First-principles data

Q: What does DFT-r2SCAN give for Na2MgNpSe4 [#10]?
A: The distance to the next valence band of its spin is 0.19 eV.

Q: What does DFT-HSE06 give for C14H18Cl2N2PdS2 [#14]?
A: The calculated least direct gap is 2.70 eV and the calculated band gap with spin-orbit coupling is 2.63 eV.

Task: estimate the r²SCAN shifted to the HSE06 gap result for Na4Pa3TaN8 [#166].
Answer: onset of direct absorption at 1 per μm 3.27 eV, calculated onset above band gap 0.50 eV, onset of direct absorption at 10 per μm 3.50 eV, direct absorption at 589 nm 0.00 per μm and efficiency of an ideal solar cell 0.5 μm thick by direct absorption 2.1 %

Task: estimate the r²SCAN with spin–orbit coupling result for La2OS2 [#62].
Answer: valence spin splitting 0.00 meV, valence spin splitting coefficient α 0.00 eV Å, conduction spin splitting 0.00 meV and conduction spin splitting coefficient α 0.00 eV Å

Task: estimate the r²SCAN with HSE06 band edges result for F on Se's site in CdBeSe2 [Pna21] (site 4a at 0.11 0.15 0.6, in the growth that favours it most).
Answer: formation energy with Fermi level at valence band top (charge +1) 0.37 eV, formation energy with Fermi level at valence band top (charge 0) 2.37 eV, formation energy with Fermi level at valence band top (charge -1) 3.92 eV and formation energy with Fermi level at valence band top (charge -2) 7.42 eV

Q: What does r²SCAN+D3 give for NdPO4 [#14]?
A: The static dielectric constant is 11.
Experimentally, it has a static permittivity of 10.3 (ceramic, microwave frequency).

Task: estimate the DFT-PBEsol result for Au2AgSn4 [#166].
Answer: formation energy -0.1 eV per atom

Task: estimate the DFT-r2SCAN result for Tl3TaS4 [#217] (remark: signs depend on the cell's orientation).
Answer: second-harmonic coefficient (d14) 8.27 pm/V